{"compound": "Zr4GaC2", "space_group": "Cmcm", "method": "r2SCAN, from the optical spectrum", "plasma energy of the free electrons [eV]": 3.38}
{"compound": "SrLaNiO₄", "space_group": "I4mm", "system": "wavelength: 555, thickness: 200", "method": "r2SCAN, from the optical spectrum", "plasma energy of the free electrons [eV]": 1.54}
{"compound": "Sc₃FeC₄", "space_group": "Immm", "method": "r2SCAN, from the optical spectrum", "plasma energy of the free electrons [eV]": 2.45}
{"compound": "CuGeAsTe", "space_group": "P2₁/c", "method": "r2SCAN+rVV10, from the optical spectrum", "plasma energy of the free electrons [eV]": 3.83}
{"compound": "Y14Cu2P6S7", "space_group": "R-3m", "method": "r2SCAN, from the optical spectrum", "plasma energy of the free electrons [eV]": 3.55}
{"compound": "SrLaO₂", "space_group": "I4₁/amd", "method": "r2SCAN, from the optical spectrum", "plasma energy of the free electrons [eV]": 4.82}
{"compound": "GeSbTe", "space_group": "P-3m1", "method": "r2SCAN+rVV10, from the optical spectrum", "plasma energy of the free electrons [eV]": 1.53}
{"compound": "HgBiAs", "space_group": "P3m1", "method": "r2SCAN+rVV10, from the optical spectrum", "plasma energy of the free electrons [eV]": 4.72}
{"compound": "La₂ZnBi₄", "space_group": "P-4m2", "method": "r2SCAN, from the optical spectrum", "plasma energy of the free electrons [eV]": 4.64}
{"compound": "RbCu₄Se₃", "space_group": "P4/mmm", "method": "r2SCAN+rVV10, from the optical spectrum", "plasma energy of the free electrons [eV]": 2.25}